Within DFT (r2SCAN), Ru(TeO<sub>3</sub>)<sub>2</sub> (P2<sub>1</sub>/c, #14) (for T = 300 K) is found to have a frequency at 50% cumulative lattice thermal conductivity for 100 nm grains of 51 cm^-1 and a frequency at 90% cumulative lattice thermal conductivity for 100 nm grains of 181 cm^-1.

Within DFT (r2SCAN), alpha-SbO<sub>2</sub> (for T = 300 K) is found to have a frequency at 50% cumulative lattice thermal conductivity for 100 nm grains of 81 cm^-1 and a frequency at 90% cumulative lattice thermal conductivity for 100 nm grains of 246 cm^-1.

Within r²SCAN+U, Ca<sub>5</sub>Cr<sub>3</sub>O<sub>12</sub>Cl (P6<sub>3</sub>, #173) (for T = 300 K) is found to have a frequency at 50% cumulative lattice thermal conductivity for 100 nm grains of 50 cm^-1 and a frequency at 90% cumulative lattice thermal conductivity for 100 nm grains of 198 cm^-1.

eldfellite-type NaV(SO<sub>4</sub>)<sub>2</sub> (for T = 300 K) was studied in r²SCAN+U, where its frequency at 50% cumulative lattice thermal conductivity for 100 nm grains equals 101 cm^-1 and its frequency at 90% cumulative lattice thermal conductivity for 100 nm grains equals 371 cm^-1.

CaMg<sub>2</sub>Al<sub>2</sub>N<sub>4</sub> (Cm, #8) (for T = 300 K) was studied in DFT (r2SCAN), where its frequency at 50% cumulative lattice thermal conductivity for 100 nm grains equals 150 cm^-1 and its frequency at 90% cumulative lattice thermal conductivity for 100 nm grains equals 389 cm^-1.

triclinic calcium manganese pyrophosphate (#2) (temperature: 300 K) was studied in r²SCAN+U, where its frequency at 50% cumulative lattice thermal conductivity for 100 nm grains equals 80 cm^-1 and its frequency at 90% cumulative lattice thermal conductivity for 100 nm grains equals 261 cm^-1.

Within r²SCAN+U, MnNbO<sub>4</sub> (C2/m, #12) (for T = 300 K) is found to have a frequency at 50% cumulative lattice thermal conductivity for 100 nm grains of 98 cm^-1 and a frequency at 90% cumulative lattice thermal conductivity for 100 nm grains of 306 cm^-1.

Within r²SCAN+rVV10, SrCa<sub>2</sub>Se<sub>3</sub> (P-3m1, #164) (for T = 300 K) is found to have a frequency at 50% cumulative lattice thermal conductivity for 100 nm grains of 90 cm^-1 and a frequency at 90% cumulative lattice thermal conductivity for 100 nm grains of 136 cm^-1.